Calculated properties

| Crystal | Symmetry | Theory | Remark | Result |
|---|---|---|---|---|
| Ga$_6$AsSb$_5$ | Cm | PET-MAD-S 1.6 (machine-learned potential) | - | cell volume V 668.1 Å³; number of atoms in the cell 24 |
| Ni4AgSe8 | F-43m | r2SCAN | - | cell volume V 1053 Å³; number of formula units Z 4; volume per atom 20.26 Å³ |
| SnAlMg$_6$ | Amm2 | HSE06 | - | cell volume V 351.3 Å³; number of formula units Z 2 |
| AlInNSb | P$\bar{4}$m2 | PET-OMat-S (machine-learned potential) | - | cell volume V (8 atoms) 164.6 Å³ |
| A15 Nb$_3$Sb | - | optB88-vdW | - | cell volume V (Z = 2) 151.2 Å³ |
| MnK$_2$Br$_6$ | I4/m | r²SCAN+U+rVV10 | - | cell volume V (18 atoms) 524.3 Å³ |
| CuAg$_9$ | Pmmm | EAM (force field) | - | cell volume V (10 atoms) 166.1 Å³ |
| Ga$_4$TeS$_3$ | Pm | HSE06+D3 | - | cell volume V (8 atoms) 195.8 Å³; volume per atom 24.48 Å³ |
| AgBTe$_2$ | I$\bar{4}$2d | OFR2 | - | cell volume V 380.9 Å³; number of atoms in the cell 16 |
| IrRu | Pmmn | BEEF-vdW | - | cell volume V 57.09 Å³; number of atoms in the cell 4; volume per atom 14.27 Å³ |
| LiNiBr4 | I-4 | SCAN+rVV10 | not the ground state; doubtful: it relaxed to a cell whose proportions differ from the given one's by over 8% | cell volume V 338.4 Å³; number of formula units Z 2 |
| NiW2 | Fm-3m | PBEsol | - | cell volume V 186.3 Å³; number of formula units Z 4 |
| KTh2N3 | Immm | PBEsol | - | cell volume V (12 atoms) 212.8 Å³ |
| AlKSiO$_4$ | P31c | PBEsol | - | cell volume V 202.8 Å³; number of atoms in the cell 14 |
| AlMn$_2$ | I4/mmm | PET-OMat-S (machine-learned potential) | - | cell volume V (6 atoms) 68.99 Å³ |
| Na$_2$CuN$_4$O$_{12}$ | P2$_1$/c | r2SCAN | - | cell volume V (Z = 2) 481.5 Å³; volume per atom 12.67 Å³ |